Q: What does r²SCAN+rVV10 give for tetragonal Ca₄As₂O(001) on a rhombohedral Bi₂Te₂Se(0001) substrate?
A: The interface separation energy is 0.430 J m-2, the shortest film–substrate distance is 3.19 Å and the dipole potential step across the interface is -0.646 eV.

Q: What does DFT (r2SCAN) give for tetragonal SrPd₂AsP (space group #139)?
A: The Im ε_inter at ħω = 0.5 eV is 38, the Im ε_inter at ħω = 0.75 eV is 29, the Im ε_inter at ħω = 1 eV is 31, the Im ε_inter at ħω = 1.25 eV is 17, the Im ε_inter at ħω = 1.5 eV is 14 and the Im ε_inter at ħω = 2 eV is 11.

Task: estimate the DFT (r2SCAN) result for Ba3(PSe4)(PO4) (space group P-1) (at 300 K).
Answer: Λ_median of heat-carrying phonons 3.1 nm, median group velocity of heat-carrying phonons 1.3 km/s and thermal-conductivity-weighted median phonon lifetime 2.3 ps

Q: What does r²SCAN+U give for monoclinic Ra₂YCo₃O₇ (space group #10)?
A: The μ_0M_s is 0.16 T and the P(EF) is 36 %.

Task: estimate the r²SCAN+rVV10 result for triclinic C₁₆H₁₈ClNO₂S (space group #2).
Answer: mean net atomic charge of C from Bader analysis 0.09 e, mean net atomic charge of H from Bader analysis 0.08 e, mean net atomic charge of O from Bader analysis -1.29 e, mean net atomic charge of N from Bader analysis -1.31 e, mean net atomic charge of S from Bader analysis 1.32 e and mean net atomic charge of Cl from Bader analysis -0.31 e

Task: estimate the DFT (r2SCAN) result for orthorhombic Pb₃Ge₅ (space group #38).
Answer: lattice constant a 4.360 Å, lattice constant b 8.602 Å, lattice constant c 12.59 Å, ρ_calc 6.927 g/cm^3, ⟨dNN⟩ 2.602 Å and shortest Pb nearest-neighbour distance 2.686 Å

Q: What does hybrid DFT (HSE06) give for F on O's site in CaMgSi2O6 (space group C2/c) (site 8f at 0.13 0.1 0.69)?
A: The transition level (+/-) above Ev is 5.10 eV and the transition level (+/-) below Ec is 1.40 eV.

Task: estimate the DFT (r2SCAN) result for trigonal Y₂HfN₃ (space group #164).
Answer: formation energy -1.98 eV per atom

Task: estimate the DFT (r2SCAN) result for Eu3Pt7B2 (space group R-3m).
Answer: Drude plasma energy ħΩ_p 2.57 eV, square root of the mean-square Fermi velocity 3.05 ×10⁵ m/s, λ × ρ0 32.0 ×10⁻¹⁶ Ω m², minimum plasma energy ħω_p 2.04 eV, maximum plasma frequency 3.39 eV and resistivity scaling figure of merit ρλ for the best axis 20.1 ×10⁻¹⁶ Ω m²

Q: What does DFT (r2SCAN) give for cubic Ta₆PtSb (space group #200)?
A: The mean Ta Bader volume is 16.3 Å³, the mean Pt Bader volume is 22.9 Å³ and the mean Sb Bader volume is 22.1 Å³.

Q: What does r²SCAN+rVV10 with HSE06 band edges give for rhombohedral LiPb(112̄0) on cubic NaCl(100), lattice match 2 (remark: this method failed a lab check: a barrier's change between two metals on one substrate)?
A: The n-type barrier height is 1.83 eV and the p-type barrier height is 4.85 eV.

Q: What does hybrid DFT (HSE06) give for neutral B at an interstitial site (Bᵢ) in rhombohedral Hf₂V₃Co (space group #166) (cell size N_atoms = 24)?
A: The density of states N(E) averaged over approximately EF ± 0.4 eV is 0.553 states/eV per atom.

Q: What does DFT (r2SCAN) give for AgAuO2 (space group C2/m)?
A: The ρ_calc is 9.63 g/cm^3, the formation energy with respect to competing phases is 44 meV atom⁻¹ and the atomisation energy per atom is 3.17 eV per atom.

Q: What does DFT-PBEsol give for Sr2ZnTe2F2 (space group P-4m2)?
A: The minimum optical phonon frequency ω_min at the Γ point (imaginary modes negative) is 61.42 1/cm.

Task: estimate the DFT (r2SCAN) result for monoclinic Hf₂FeSb (space group #11).
Answer: N(EF) 0.51 per eV per atom

Q: What does r²SCAN+rVV10 with HSE06 band edges give for a missing F atom (VF) in orthorhombic KF·2H₂O (space group #26) (growth conditions most conducive to defect formation)?
A: The defect formation enthalpy with the Fermi energy at midgap is 0.32 eV.

Task: estimate the DFT (r2SCAN) result for monoclinic ScMg₅ (space group #12).
Answer: abs. cross section per particle volume (small sphere in water, 400–700 nm) 13 μm²/μm³ and abs. cross section per particle volume (small sphere in water, 700–1350 nm) 3.0 μm²/μm³

Task: estimate the r²SCAN+rVV10 with HSE06 band edges result for C on Sb's site in Sr2ZnSbP (space group P21/m).
Answer: acceptor level (0/-) above Ev 0.01 eV and acceptor level (0/-) below Ec 0.98 eV

Task: estimate the r²SCAN+rVV10 result for amorphous Sb43Si20Te37 (remark: a learned potential made the glass).
Answer: volumetric mass density 5.269 g/cm^3, Young's modulus 25.157 GPa, mean number of nearest neighbours 2.890, mean nearest-neighbour bond distance 2.726 Å and formation energy 0.073 eV per atom

Task: estimate the r²SCAN + SOC result for monoclinic Fe₃Ni₂Pt₄ (space group #12).
Answer: magnetocrystalline anisotropy constant 2.77 MJ/m³, anisotropy field 5.7 T, magnetic hardness parameter κ 1.53, upper limit of the energy product 295 kJ/m³ and net spin magnetization 1.22 T

Q: What does r²SCAN+U give for monoclinic BaCoTaO₅ (space group #15)?
A: The mean net atomic charge of Ba from Bader analysis is 1.62 e, the mean net atomic charge of Co from Bader analysis is 1.66 e, the mean net atomic charge of Ta from Bader analysis is 3.03 e and the mean net atomic charge of O from Bader analysis is -1.26 e.

Task: estimate the DFT (r2SCAN) result for InAlF4 (space group C2/c).
Answer: elastic modulus c46 -8.5 GPa

Task: estimate the DD-RSH-CAM result for substitutional Li on the Mg site (LiMg) in monoclinic MgBe₂Te₃ (space group #9).
Answer: acceptor level (0/-) above Ev 0.09 eV and acceptor level (0/-) below Ec 3.01 eV

Q: What does r²SCAN+rVV10 give for rhombohedral ZnGaAl₂ (space group #166)?
A: The spin polarization of the current (negative for minority spin) is 0.00 %, the root-mean-square Fermi speed ⟨v_F²⟩^(1/2) is 12.36 10⁵ m/s, the smallest unscreened plasma frequency for any polarisation direction is 9.30 eV, the ρλ product is 7.5 10⁻¹⁶ Ω m², the resistivity × electron MFP, best axis is 7.2 10⁻¹⁶ Ω m² and the ρλ along the worst axis is 8.3 10⁻¹⁶ Ω m².

Task: estimate the DFT (r2SCAN) result for tetragonal MnPt₁₂Zn₃ (space group #123).
Answer: μ_0M_s 0.21 T and P(EF) 4 %

Task: estimate the DFT (r2SCAN) result for hexagonal Ni₅Ir (space group #189).
Answer: vib. free energy (50 K) 35 meV atom⁻¹, vib. free energy (100 K) 32 meV atom⁻¹, vib. free energy (200 K) 17 meV atom⁻¹, vib. free energy (298 K) -9 meV atom⁻¹, vib. free energy (600 K) -131 meV atom⁻¹ and vib. free energy (1000 K) -351 meV atom⁻¹

Q: What does r²SCAN+rVV10 give for monoclinic KLaGeS₄ (space group #4)?
A: The bulk-to-shear modulus ratio is 1.68, the longitudinal speed of sound is 3.60 km/s, the transverse wave speed cT is 2.07 km/s, the vm is 2.30 km/s, the ΘD is 231 K and the κL,min is 0.49 W/m·K.

Task: estimate the r²SCAN+U result for orthorhombic BaMn₃(PO₄)₃ (space group #74).
Answer: RMS atomic displacement (Ba, a axis, 298 K) 0.089 Å, root mean square displacement (RMSD) of Ba along the crystallographic b axis at 298 K 0.103 Å, u_rms,∥c(Ba, 298 K) 0.074 Å, RMS atomic displacement (Mn, a axis, 298 K) 0.081 Å, root mean square displacement (RMSD) of Mn along the crystallographic b axis at 298 K 0.075 Å and u_rms,∥c(Mn, 298 K) 0.085 Å

Q: What does r²SCAN+rVV10 give for monoclinic Y₆PtGe₂Se₃ (space group #12)?
A: The convex hull distance ΔE_hull is 74 meV atom⁻¹, the atomisation energy per atom is 5.66 eV per atom, the ρ_calc is 6.26 g/cm^3 and the formation enthalpy with spin-orbit coupling is -1.618 eV per atom.

Q: What does DFT (r2SCAN) give for Pd2Pt3Cu (space group C2/c)?
A: The unsigned quadrupole coupling constant (QCC) of Cu is 2.76 MHz and the frequency of the uppermost Cu NQR line is 1.55 MHz.

Task: estimate the r²SCAN+rVV10 with HSE06 band edges result for the 2D heterostructure MgPSe₃/GaTe.
Answer: CBM of MgPSe₃ relative to GaTe -0.056 eV

Q: What does r²SCAN + SOC give for electrons in MgSe (space group R3m)?
A: The Seebeck coefficient α for a doping density of 1e+18/cm³ at 600 K is -389 μV K⁻¹, the Seebeck coefficient α for a doping density of 1e+19/cm³ at 600 K is -200 μV K⁻¹ and the Seebeck coefficient α for a doping density of 1e+20/cm³ at 600 K is -64 μV K⁻¹.